Calculated properties

Compound & Space group & Theory & Remark & Magnetic moment per formula unit [μB] \\
\hline
orthorhombic B₁₀Eu₂Rh₁₄Sr₃ & Fmmm & PBE+U & another spin order may be lower & 14.01 \\
hexagonal Br₃CsTi & P6₃/mmc & GGA-PBE & other calculations of this phase find no net moment & 1.40 \\
cubic Ac₃Cu₃Sb₄ & I-43d & r²SCAN & - & 0.00 \\
orthorhombic As₃Rb₂ & Fmmm & r2SCAN+rVV10 & - & 0.00 \\
DyMo2Al4 & I4/mmm & r²SCAN & 4f moments left out & 0.00 \\
MgBe3O4 & P-43m & r²SCAN & - & 0.00 \\
monoclinic As₃Mg₂PSi₂ & C2 & r²SCAN & - & 0.00 \\
orthorhombic O₂₀Sn₇Ti₃ & Cmmm & r²SCAN & - & 0.00 \\
rhombohedral C₂MgO₆Rb₂ & R-3m & r²SCAN & - & 0.00 \\
orthorhombic CaMgS₄Sn & Pnma & r2SCAN+rVV10 & - & 0.00 \\
cubic O₃SnTi & Pm-3m & r2SCAN+rVV10 & - & 0.00 \\
MgCuZn4O6 & P3m1 & GGA-PBE & another spin order may be lower & 0.51 \\
trigonal Ag₃Cr₂F₁₂ & P-31m & r2SCAN+U & - & 3.00 \\
NbRu2Zn & P4/mmm & r²SCAN & - & 0.00 \\
orthorhombic P₄TaV & Pmc2₁ & r²SCAN & the magnetic order is undecided & 1.0 \\
trigonal BaSi₂ & - & r²SCAN & - & 0.00 \\
Cu3Au-type Ni₃Pt & - & GGA-PBE & - & 2.46 \\
Zr5N4 & I4/m & r²SCAN & - & 0.00 \\
tetragonal Pd₄Sn₂Sr & I4/mcm & GGA-PBE & - & 0.00 \\
tetragonal Sn₃V & I4/mmm & PBEsol+SOC & another spin order may be lower & 2.95 \\
Ra2CuO3 & Immm & r²SCAN & - & 0.00 \\
L10 TiGa & P4/mmm & r²SCAN & - & 0.00 \\
CdNpO4 & Cmmm & r²SCAN & - & 0.00 \\
monoclinic O₄SrW & P2₁/c & r²SCAN & - & 0.00 \\